Simulation summary

Formula; Functional; Remark; Result
hexagonal MoN(10-11) covered by AlB2-type YSi2(10-11); r2SCAN+rVV10; -; "work of separation per unit area 2.92 J m⁻²; shortest interfacial contact distance 2.43 Å; contact potential difference V_CPD 0.307 eV"
trigonal InSiTe3(0001) covered by hexagonal Ho(0001); r2SCAN+rVV10; this method failed a lab check: work of separation; work of separation per unit area 2.00 J m⁻²
P-3m1 BaMg2P2(0001) on Pmc21 AlGaN2(100) [wurtzite (11-20)]; r2SCAN+rVV10; -; "work of separation per unit area 1.67 J m⁻²; shortest interfacial contact distance 2.00 Å; potential step due to the interface dipole -1.73 eV"
P63/mmc AlTi4N3(0001) on R-3 CaSnF6(01-12); r2SCAN+rVV10; this method failed a lab check: work of separation; work of separation per unit area 3.43 J m⁻²
Sn(100) on a MoN(10−11) substrate; r2SCAN+rVV10; -; "interface separation energy 2.10 J m⁻²; W_adh (upper limit 2 × metal surface energy) 1.19 J m⁻²; Young–Dupré contact angle 0 °; separation between the metal and substrate slabs 2.18 Å"
cubic PbS(110) covered by zircon-type ZrSiO4(100); r2SCAN+rVV10; -; "work of separation per unit area 0.890 J m⁻²; shortest interfacial contact distance 2.30 Å; potential step due to the interface dipole 0.943 eV"
orthorhombic Zn2SnO4(001) [spinel (100)] covered by zircon-type HfSiO4(100); r2SCAN+rVV10; -; "work of separation per unit area 1.47 J m⁻²; shortest interfacial contact distance 2.04 Å; potential step due to the interface dipole 0.766 eV"
Fm-3m Ar(100) on Pnma Cd2GeAs4(001); r2SCAN+rVV10; -; "work of separation per unit area 0.111 J m⁻²; shortest interfacial contact distance 3.81 Å; potential step due to the interface dipole -0.223 eV"
orthorhombic CuTe(001) covered by cubic NbC(100); r2SCAN+rVV10; -; "work of separation per unit area 0.796 J m⁻²; shortest interfacial contact distance 3.09 Å; contact potential difference V_CPD -0.965 eV"
I4/mcm Mo2B(001) on R-3m LiPb(10-11); r2SCAN+rVV10; -; "work of separation per unit area 2.56 J m⁻²; shortest interfacial contact distance 2.89 Å; contact potential difference V_CPD 0.809 eV"
SnPHO3 bilayer; r2SCAN+rVV10; -; "separation energy per unit area 0.333 J m⁻²; shear stiffness K_s 45.6 GPa/nm; interlayer gap between outermost atomic planes 1.465 Å"
Ni(001) on an YAlO3(001) substrate; r2SCAN+rVV10; this method failed a lab check: a work of adhesion's change between two substrates; "interface separation energy 1.77 J m⁻²; W_adh (upper limit 2 × metal surface energy) 1.77 J m⁻²; Young–Dupré contact angle 113 °"
fcc Au(111) covered by B2 TbMg(110); r2SCAN+rVV10; -; "work of separation per unit area 3.15 J m⁻²; shortest interfacial contact distance 2.66 Å; contact potential difference V_CPD -1.49 eV"
Ru(0001) on a MoN-terminated MoN(11−20) substrate; r2SCAN+rVV10; -; "interface separation energy 4.41 J m⁻²; W_adh (upper limit 2 × metal surface energy) 4.41 J m⁻²; Young–Dupré contact angle 68.9 °; separation between the metal and substrate slabs 1.89 Å"
Pd(111) on a baddeleyite-type HfO2(001) substrate; r2SCAN+rVV10; this method failed a lab check: a work of adhesion's change between two substrates; "interface separation energy 1.47 J m⁻²; W_adh (upper limit 2 × metal surface energy) 1.47 J m⁻²; Young–Dupré contact angle 103 °"
trigonal GeO2(10-11) covered by cubic Mo3Ga(110); r2SCAN+rVV10; this method failed a lab check: work of separation; work of separation per unit area 2.94 J m⁻²
Cmc21 Y3GaO6(110) on I4/mmm Bi2O2Te(112); r2SCAN+rVV10; -; "work of separation per unit area 1.07 J m⁻²; shortest interfacial contact distance 2.26 Å; potential step due to the interface dipole -0.72 eV"
P-3m1 MgI2(01-11) on Pnma CsPbBr3(010); r2SCAN+rVV10; -; "work of separation per unit area 0.377 J m⁻²; shortest interfacial contact distance 2.70 Å; potential step due to the interface dipole 0.466 eV"
corundum-type Mg4Nb2O9(0001) covered by orthorhombic Ru4Si3(010); r2SCAN+rVV10; this method failed a lab check: work of separation; work of separation per unit area 0.77 J m⁻²
orthorhombic AlGaN2(010) [wurtzite (10-10)] covered by β-TeO3(10-11); r2SCAN+rVV10; -; "work of separation per unit area 2.11 J m⁻²; shortest interfacial contact distance 1.48 Å; potential step due to the interface dipole 2.97 eV"
cubic SrTiO3(110) covered by chalcopyrite MgGeP2(001), lattice match 4; r2SCAN+rVV10; -; "work of separation per unit area 1.13 J m⁻²; shortest interfacial contact distance 1.72 Å; potential step due to the interface dipole 1.12 eV"
Cu(001) on a corundum-type In2O3(11−20) substrate; r2SCAN+rVV10; this method failed a lab check: a work of adhesion's change between two substrates; "interface separation energy 1.72 J m⁻²; W_adh (upper limit 2 × metal surface energy) 1.72 J m⁻²; Young–Dupré contact angle 99 °"
trigonal GaPO4(10-10) covered by cubic Fe(110); r2SCAN+rVV10; this method failed a lab check: work of separation; work of separation per unit area 1.35 J m⁻²
tetragonal BaWO4(101) covered by trigonal PtSe2(0001); r2SCAN+rVV10; this method failed a lab check: work of separation; work of separation per unit area 0.27 J m⁻²